When orthorhombic LiSi2As3 (space group Imm2, no. 44) is calculated with DFT-HSE06, the computed energy band gap is 0.68 eV. We ran DFT-HSE06 on monoclinic Ni(IO3)2·4H2O (space group P2_1/c, no. 14) and found that its computed energy band gap is 4.93 eV. When NaPtRhO4 (space group Pnma) is calculated with DD-RSH-CAM with spin-orbit coupling, the computed energy band gap is 2.54 eV. We ran DFT-r2SCAN on triclinic Sn4O(PO4)2 (space group P-1, no. 2) and found that its computed energy band gap is 2.53 eV.